| crystal | space group | system | theory | specific surface energy [J/m^2] |
|---|---|---|---|---|
| Ag₃Cu | P4/mmm, no. 123 | (110) surface, 4.0 Å film | EAM (force field) | 1.01 |